C₂H₃ClCu₂N₄S (space group C2/c) by r2SCAN+rVV10 => Cl quadrupolar coupling magnitude 7.57 MHz, highest zero-field quadrupole resonance frequency of the Cl nuclei 3.81 MHz
C₁₀H₁₀ClN₃O₂S (space group P1̄) by r2SCAN+rVV10 => Cl quadrupolar coupling magnitude 68.1 MHz, highest zero-field quadrupole resonance frequency of the Cl nuclei 34.0 MHz
CdSnAsP (space group R3m) by r2SCAN+rVV10 => As quadrupolar coupling magnitude 90.4 MHz, highest zero-field quadrupole resonance frequency of the As nuclei 45.2 MHz, main component Vzz of the EFG tensor at P 7.72 ×10²¹ V/m², (Vxx − Vyy)/Vzz at the P site 0.00
NdEuCuS₃ (space group Pnma) by DFT (r2SCAN) => Cu quadrupolar coupling magnitude 11.4 MHz, highest zero-field quadrupole resonance frequency of the Cu nuclei 5.74 MHz
CsTaVS₅ (space group P1̄) by r2SCAN+rVV10 => Ta quadrupolar coupling magnitude 833 MHz, highest zero-field quadrupole resonance frequency of the Ta nuclei 175 MHz, main component Vzz of the EFG tensor at V -4.12 ×10²¹ V/m², (Vxx − Vyy)/Vzz at the V site 0.24, V quadrupolar coupling magnitude 5.18 MHz, highest zero-field quadrupole resonance frequency of the V nuclei 1.10 MHz
C₁₆H₁₃NO (space group P1̄) by r2SCAN+rVV10 => N quadrupolar coupling magnitude 3.09 MHz, highest zero-field quadrupole resonance frequency of the N nuclei 2.56 MHz
NaScSnCl₆ (space group P3̄1c) by r2SCAN+rVV10 => Sc quadrupolar coupling magnitude 0.088 MHz, highest zero-field quadrupole resonance frequency of the Sc nuclei 0.019 MHz, main component Vzz of the EFG tensor at Sn 0.47 ×10²¹ V/m², (Vxx − Vyy)/Vzz at the Sn site 0.00, main component Vzz of the EFG tensor at Cl 8.05 ×10²¹ V/m², (Vxx − Vyy)/Vzz at the Cl site 0.60
KLi₂MnBr₆ (space group P1̄) by r2SCAN+U+rVV10 => Li quadrupolar coupling magnitude 0.064 MHz, highest zero-field quadrupole resonance frequency of the Li nuclei 0.032 MHz, main component Vzz of the EFG tensor at Mn -2.66 ×10²¹ V/m², (Vxx − Vyy)/Vzz at the Mn site 0.10, Mn quadrupolar coupling magnitude 21.2 MHz, highest zero-field quadrupole resonance frequency of the Mn nuclei 6.36 MHz
CrH2Br6 (space group C2/c) by r2SCAN+U+rVV10 => Cr quadrupolar coupling magnitude 3.11 MHz, highest zero-field quadrupole resonance frequency of the Cr nuclei 1.63 MHz, (Vxx − Vyy)/Vzz at the H site 0.02
PuPdIn (space group P6₃/mmc) by DFT (r2SCAN) => In quadrupolar coupling magnitude 150 MHz, highest zero-field quadrupole resonance frequency of the In nuclei 24.9 MHz
MgPd₃B (space group P4/mbm) by DFT (r2SCAN) => B quadrupolar coupling magnitude 0.220 MHz, highest zero-field quadrupole resonance frequency of the B nuclei 0.110 MHz
LuTaO4 (space group I41/a) by DFT (r2SCAN) => Ta quadrupolar coupling magnitude 1700 MHz, highest zero-field quadrupole resonance frequency of the Ta nuclei 364 MHz, main component Vzz of the EFG tensor at O 1.41 ×10²¹ V/m², (Vxx − Vyy)/Vzz at the O site 0.11, O quadrupolar coupling magnitude 0.870 MHz, highest zero-field quadrupole resonance frequency of the O nuclei 0.260 MHz
BiMgTiO₅ (space group P2₁/c) by DFT (r2SCAN) => Mg quadrupolar coupling magnitude 4.53 MHz, highest zero-field quadrupole resonance frequency of the Mg nuclei 1.21 MHz, main component Vzz of the EFG tensor at Ti 4.13 ×10²¹ V/m², (Vxx − Vyy)/Vzz at the Ti site 0.24, Ti quadrupolar coupling magnitude 24.7 MHz, highest zero-field quadrupole resonance frequency of the Ti nuclei 5.25 MHz
ordered Ba₀.₅Ca₀.₅Au₂Sn (space group R3̄m) by DFT (r2SCAN) => Ca quadrupolar coupling magnitude 0.633 MHz, highest zero-field quadrupole resonance frequency of the Ca nuclei 0.136 MHz, main component Vzz of the EFG tensor at Sn -2.08 ×10²¹ V/m², (Vxx − Vyy)/Vzz at the Sn site 0.00
CsLaTiS4 (space group P212121) by r2SCAN+rVV10 => La quadrupolar coupling magnitude 31.4 MHz, highest zero-field quadrupole resonance frequency of the La nuclei 6.45 MHz, main component Vzz of the EFG tensor at Ti -3.26 ×10²¹ V/m², (Vxx − Vyy)/Vzz at the Ti site 0.84, Ti quadrupolar coupling magnitude 19.5 MHz, highest zero-field quadrupole resonance frequency of the Ti nuclei 3.85 MHz
BaSrPt2Ga4 (space group Amm2) by DFT (r2SCAN) => Sr quadrupolar coupling magnitude 54.8 MHz, highest zero-field quadrupole resonance frequency of the Sr nuclei 8.42 MHz
BaMnUO₆ (space group P312) by r2SCAN+U => Mn quadrupolar coupling magnitude 4.57 MHz, highest zero-field quadrupole resonance frequency of the Mn nuclei 1.37 MHz, main component Vzz of the EFG tensor at O 6.08 ×10²¹ V/m², (Vxx − Vyy)/Vzz at the O site 0.33, O quadrupolar coupling magnitude 3.76 MHz, highest zero-field quadrupole resonance frequency of the O nuclei 1.11 MHz
RbCuCdSe₂ (space group Cmme) by r2SCAN+rVV10 => Cu quadrupolar coupling magnitude 52.1 MHz, highest zero-field quadrupole resonance frequency of the Cu nuclei 26.6 MHz, main component Vzz of the EFG tensor at Cd 2.95 ×10²¹ V/m², (Vxx − Vyy)/Vzz at the Cd site 0.75, main component Vzz of the EFG tensor at Se 7.02 ×10²¹ V/m², (Vxx − Vyy)/Vzz at the Se site 0.09
Mg2NbVO6 (space group R3) by r2SCAN+U => V quadrupolar coupling magnitude 10.1 MHz, highest zero-field quadrupole resonance frequency of the V nuclei 2.15 MHz
NaBa₃TaS₆ (space group R3̄c) by r2SCAN+rVV10 => Ba quadrupolar coupling magnitude 42.1 MHz, highest zero-field quadrupole resonance frequency of the Ba nuclei 22.0 MHz, main component Vzz of the EFG tensor at Ta -1.51 ×10²¹ V/m², (Vxx − Vyy)/Vzz at the Ta site 0.00, Ta quadrupolar coupling magnitude 116 MHz, highest zero-field quadrupole resonance frequency of the Ta nuclei 24.8 MHz
RbVCl₅ (space group Imm2) by r2SCAN+U+rVV10 => V quadrupolar coupling magnitude 11.9 MHz, highest zero-field quadrupole resonance frequency of the V nuclei 2.41 MHz
HfMn2Al5 (space group I4/mmm) by DFT (r2SCAN) => Mn quadrupolar coupling magnitude 25.0 MHz, highest zero-field quadrupole resonance frequency of the Mn nuclei 7.51 MHz
ThH₂Br₂ (space group R3̄m) by r2SCAN+rVV10 => H quadrupolar coupling magnitude 0.037 MHz, highest zero-field quadrupole resonance frequency of the H nuclei 0.028 MHz, main component Vzz of the EFG tensor at Br 2.95 ×10²¹ V/m², (Vxx − Vyy)/Vzz at the Br site 0.00, Br quadrupolar coupling magnitude 22.0 MHz, highest zero-field quadrupole resonance frequency of the Br nuclei 11.0 MHz
KNaUF6 (space group P-3) by r2SCAN+U => Na quadrupolar coupling magnitude 4.09 MHz, highest zero-field quadrupole resonance frequency of the Na nuclei 2.04 MHz